First-principles data

r2SCAN run on CsY₂Au₇ in R3̄m finished: cell volume V (hexagonal axes, 30 atoms) = 836.1 Å³
PBE+D3(BJ) run on In₃P₂Sb in I4̄m2 finished: cell volume V = 340.1 Å³, number of formula units Z = 2, volume per atom = 28.34 Å³
AM05 run on Cd3ZnSe4 in Cmmm finished: cell volume V = 344.8 Å³, number of formula units Z = 2
r²SCAN+rVV10 run on CsLuS2 in R-3m finished: cell volume V (hexagonal axes, Z = 3) = 327.6 Å³, volume per atom = 27.30 Å³
HSE06 run on BaV₃O₈ in P2₁/m finished: cell volume V = 326.6 Å³, number of formula units Z = 2
r2SCAN run on Li2RaEuH6 in P4/mmm finished: cell volume V (10 atoms) = 121.4 Å³
PBEsol run on SrPbSSe in R3m finished: cell volume V (hexagonal axes, Z = 3) = 333.9 Å³, volume per atom = 27.83 Å³
r2SCAN run on Pt₂Cu₂Al in I4/mmm finished: cell volume V (10 atoms) = 133.3 Å³
r2SCAN run on AuZn4 in I4/m finished: cell volume V = 146.4 Å³, number of atoms in the cell = 10
SevenNet-l3i5 (machine-learned potential) run on Nb2CSb MAX phase in P63/mmc finished: cell volume V = 131.2 Å³, number of formula units Z = 2, volume per atom = 16.40 Å³
PBEsol run on As₂ZrO₅ in Cmc2₁ finished: cell volume V = 474.9 Å³, number of atoms in the cell = 32, volume per atom = 14.84 Å³
EAM (force field) run on Fe₂CoPd₂Ni in Amm2 finished: cell volume V = 152.1 Å³, number of formula units Z = 2, volume per atom = 12.68 Å³
LDA run on CoNiAl₂ in P4/mmm finished: cell volume V (Z = 1) = 44.24 Å³, volume per atom = 11.06 Å³
r2SCAN run on ε1-copper germanide finished: cell volume V (8 atoms) = 99.02 Å³
r²SCAN+SOC run on TiNb₄C₄ in I4/m finished: cell volume V (Z = 2) = 220.9 Å³
r2SCAN run on YSc₂Si₂ in P4₂/mnm finished: cell volume V = 418.0 Å³, number of atoms in the cell = 20
LDA run on tetragonal lanthanum fluoride selenide finished: cell volume V (6 atoms) = 116.3 Å³
PET-OMat-S (machine-learned potential) run on ordered Ru₂As₀.₅P₀.₅ in P4mm finished: cell volume V (6 atoms) = 86.03 Å³, volume per atom = 14.34 Å³
r2SCAN run on RbMn2As2H in I4mm finished: cell volume V (12 atoms) = 254.0 Å³, volume per atom = 21.17 Å³
PET-OMat-S (machine-learned potential) run on Sr₂CaGa₂Ge₂ in Immm finished: cell volume V (Z = 2) = 380.0 Å³, volume per atom = 27.14 Å³
r²SCAN+U run on CuNiCoFeO₄ in P2₁/m finished: cell volume V = 167.0 Å³, number of formula units Z = 2
r2SCAN run on SrCu3 in R-3m finished: cell volume V (hexagonal axes, Z = 3) = 237.1 Å³, volume per atom = 19.76 Å³
r²SCAN+rVV10 run on Bi₂Sn₅As₂Te₅ in R3̄m finished: cell volume V (hexagonal axes) = 1259 Å³, number of formula units Z = 3, volume per atom = 29.98 Å³
SevenNet-l3i5 (machine-learned potential) run on PtPd3 in R-3m finished: cell volume V (hexagonal axes) = 186.3 Å³, number of atoms in the cell = 12